We ran r²SCAN+rVV10 on PoTe (space group P4/mmm) and found that its unit cell volume is 68.52 Å³ and its number of atoms in the cell is 2.

We ran PBEsol on KSrRhH₆ (space group F-43m) and found that its unit-cell volume (Z = 4) is 450.3 Å³.

When B3 ZnO is calculated with vdW-DF-cx, the unit cell volume (8 atoms) is 95.22 Å³.

When Ti3Cu4 (space group I4/mmm) is calculated with PET-OMat-S (machine-learned potential), the unit cell volume (14 atoms) is 195.5 Å³.